Q: What does r2SCAN shifted to the HSE06 gap give for TcRb<sub>2</sub>F<sub>7</sub> (Pmmn, No. 59)?
A: The direct absorption edge (α = 1 μm⁻¹) is 3.94 eV, the calculated energy difference ΔE (absorption onset minus band gap) is 0.02 eV, the direct absorption edge (α = 10 μm⁻¹) is 6.49 eV, the 589 nm absorption coefficient due to k-conserving transitions is 0.00 per μm and the limiting efficiency of a 0.5-micrometre-thick solar cell based on the direct absorption spectrum is 0.0 %.

Q: What does r2SCAN+U give for Ni<sub>2</sub>Tl<sub>2</sub>NaF<sub>7</sub> (I4/mmm, No. 139)?
A: The E<sub>f</sub> is -2.3 eV/atom.

Task: estimate the r2SCAN+U shifted to the HSE06 gap result for Mg<sub>2</sub>NiSe<sub>2</sub>O<sub>6</sub>Cl<sub>2</sub> (C2/m, No. 12).
Answer: refractive index along the b axis at 589 nm 1.82, refractive index (589 nm, nearly ⊥ ab plane) 1.82 and index of refraction at 589 nm along a principal axis tilted 5° from a 1.92

Q: What does SevenNet-l3i5 (machine-learned potential) give for Mg4Cu3Ga (P4/mmm)?
A: The min. optical phonon freq. at Γ (imag. as negative) is 65.31 cm⁻¹.

Task: estimate the r2SCAN+SOC result for Bi<sub>2</sub>Ca<sub>2</sub>O<sub>7</sub> (Imma, No. 74) (remark: The undoped crystal's own electrons and holes change the coefficient by 10 μV/K or more up to 10¹⁹ per cm³ at 900 K, and the second set's often at heavier doping and lower temperature too. Those values, of which some even have their sign reversed, hang on the gap, and on giving electrons and holes the same relaxation time. r2SCAN usually makes a gap too narrow. HSE06 gives these bands a gap of 1.93 eV).
Answer: Seebeck coefficient α at 600 K without doping -721 uV/K and Seebeck coefficient α at 900 K without doping -495 uV/K

Q: What does HSE give for Si<sub>2</sub>O<sub>7</sub>B<sub>2</sub> (Cm, No. 8)?
A: The net magnetization is 0.0 μB per atom.

Task: estimate the r2SCAN+rVV10 result for FeSrP (P4/nmm, No. 129).
Answer: compression modulus 39 GPa

Task: estimate the HSE12s+SOC result for Ni<sub>6</sub>HfGe<sub>6</sub> (P6/mmm, No. 191) ((0001) biaxial strain, ε<sub>∥</sub> = +1.5%, ε<sub>⊥</sub> = 0).
Answer: density of states N(E) averaged over approximately E<sub>F</sub> ± 0.4 eV 0.409 states/eV per atom

Task: estimate the r²SCAN result for RhPtCuS<sub>4</sub> (Imma, No. 74).
Answer: frequency of the strongest IR mode 362 cm⁻¹, highest infrared intensity among the vibrational modes 61.3 km/mol, combined IR intensity of all vibrational modes 225 km/mol and highest infrared-active longitudinal optical mode frequency 380 cm⁻¹

Task: estimate the r²SCAN result for Ir<sub>3</sub>HfBa<sub>4</sub>O<sub>12</sub> (R-3m, No. 166).
Answer: average QTAIM charge of Ba 1.62 e, average QTAIM charge of Hf 2.65 e, average QTAIM charge of Ir 1.66 e and average QTAIM charge of O -1.18 e

Task: estimate the r²SCAN result for BaZnSe<sub>2</sub>O<sub>6</sub> (P2<sub>1</sub>/c, No. 14).
Answer: formation energy relative to the convex hull 0.0 meV per atom, energy of cohesion 4.19 eV/atom and ρ<sub>calc</sub> 4.61 g cm⁻³

Task: estimate the r2SCAN+rVV10 shifted to the HSE06 gap result for C<sub>13</sub>H<sub>15</sub>FN<sub>2</sub>O<sub>3</sub> (P-1, No. 2).
Answer: direct absorption edge (α = 1 μm⁻¹) 3.50 eV, calculated energy difference ΔE (absorption onset minus band gap) 0.04 eV, direct absorption edge (α = 10 μm⁻¹) 3.74 eV, 589 nm absorption coefficient due to k-conserving transitions 0.00 per μm and limiting efficiency of a 0.5-micrometre-thick solar cell based on the direct absorption spectrum 1.2 %

Task: estimate the r²SCAN result for PtSrBa<sub>4</sub> (Cmcm, No. 63).
Answer: ρλ figure of merit along the worst transport axis 109 ×10⁻¹⁶ Ω m² and spin polarisation of the current 13 %

Task: estimate the r2SCAN+rVV10 result for Sn<sub>3</sub>Te<sub>4</sub> (R-3m, No. 166) (remark: metallic, and in good metals electrons carry most of the heat).
Answer: bulk/shear modulus ratio 3.17, longitudinal wave velocity 2.67 km/s, transverse wave speed c<sub>T</sub> 1.26 km/s, average acoustic velocity 1.42 km/s, θ<sub>D</sub> 133 K and κ<sub>L</sub>,min 0.29 W/mK

Task: estimate the HSEsol result for Ta<sub>3</sub>YLa<sub>2</sub>O<sub>12</sub> (C2/c, No. 15).
Answer: electronic part of the relative permittivity (ε<sub>el</sub>) 4.15, minimum optical phonon frequency at q = 0 83 cm⁻¹, highest Γ-point phonon frequency including LO–TO splitting 846 cm⁻¹, static birefringence 1.70 and lowest IR-active phonon frequency 146 cm⁻¹

Task: estimate the r2SCAN+rVV10 result for Ag<sub>2</sub>YLaSb<sub>4</sub> (P4mm, No. 99).
Answer: reflectivity (450 nm) 47 %, reflectivity (550 nm) 45 %, reflectivity (633 nm) 45 % and reflectivity (650 nm) 45 %

Task: estimate the r²SCAN result for AuSrAs (P6<sub>3</sub>/mmc, No. 194).
Answer: absorptive part of the interband relative permittivity at 0.5 eV 9.3, absorptive part of the interband relative permittivity at 0.75 eV 10, absorptive part of the interband relative permittivity at 1 eV 9.5, absorptive part of the interband relative permittivity at 1.25 eV 7.9, absorptive part of the interband relative permittivity at 1.5 eV 6.1 and absorptive part of the interband relative permittivity at 2 eV 8.3

Q: What does r2SCAN+rVV10 give for BaC2S2O6F6 (C2/c)?
A: The E<sub>f</sub> is -1.9 eV/atom.

Q: What does r2SCAN+rVV10 give for Sn<sub>5</sub>Tl<sub>4</sub>Sb<sub>8</sub>Se<sub>24</sub> (C2/m, No. 12)?
A: The first-neighbor distance r(Sb–Se) is 2.60 Å, the first-neighbor distance r(Sn–Se) is 2.66 Å and the first-neighbor distance r(Tl–Se) is 3.22 Å.

Q: What does r²SCAN give for AlGa<sub>2</sub>AgCa (I-4m2, No. 119)?
A: The L* value is 77, the CIE 1976 a* coordinate is 1, the colour coordinate b* is -4 and the C*<sub>ab</sub> is 4.

Task: estimate the HSE result for a substitutional Al impurity at the Sn site in Sn<sub>2</sub>CdBeAs<sub>4</sub> (I-4, No. 82) (2d site at (0, 0.5, 0.75)).
Answer: (0/−1) thermodynamic transition level above the valence band edge 0.02 eV and (0/−1) thermodynamic transition level below the conduction band edge 0.81 eV

Task: estimate the r²SCAN result for IrCa<sub>2</sub>O<sub>4</sub> (P-62m, No. 189).
Answer: Fermi-level DOS including spin-orbit effects 0.27 per eV per atom and E<sub>coh</sub> with spin-orbit coupling 5.39 eV/atom

Q: What does r²SCAN give for Sn<sub>2</sub>Ga<sub>3</sub>CoSc<sub>3</sub> (P-62m, No. 189)?
A: The Fermi-level DOS including spin-orbit effects is 0.37 per eV per atom.

Task: estimate the r²SCAN result for GaZn<sub>2</sub>Ni<sub>9</sub> (P4/mmm, No. 123).
Answer: Ga quadrupolar coupling magnitude 1.46 MHz and frequency of the uppermost Ga NQR line 0.731 MHz

Q: What does r²SCAN give for BeCN<sub>2</sub> (I-42d, No. 122)?
A: The specific heat c at T = 300 K is 1.12 kJ/(kg K).

Task: estimate the r2SCAN+rVV10 result for Cs2Sc2PaTe6 (C2/m).
Answer: first-neighbor distance r(Sc–Te) 2.95 Å, first-neighbor distance r(Pa–Te) 3.07 Å and first-neighbor distance r(Cs–Te) 3.76 Å

Q: What does SevenNet-l3i5+D3(BJ) (machine-learned potential) give for BiTeF (P6<sub>3</sub>mc, No. 186)?
A: The min. optical phonon freq. at Γ (imag. as negative) is 10.82 cm⁻¹.

Q: What does G0W0 with spin-orbit coupling give for InSc<sub>2</sub>S<sub>4</sub> (C2/m, No. 12)?
A: The calculated bandgap energy is 1.8 eV.

Task: estimate the r2SCAN+SOC result for MnMg<sub>2</sub>GdH<sub>8</sub> (P-3m1, No. 164).
Answer: spin-only saturation magnetization μ₀M_s 0.79 T

Task: estimate the r2SCAN+U result for Cu<sub>2</sub>CoAs<sub>2</sub>O<sub>8</sub> (P-1, No. 2).
Answer: conduction-band effective mass 9.70 m_0

Task: estimate the r²SCAN result for TaRu on Ge(111).
Answer: γ<sub>int</sub> 0.17 J/m^2

Task: estimate the r²SCAN result for the 189Os Mössbauer spectrum of ordered Rb<sub>0.5</sub>Li<sub>0.5</sub>OsO<sub>4</sub> (C2/m, No. 12).
Answer: δ(Os) relative to the ¹⁸⁹Ir source -2.73 mm/s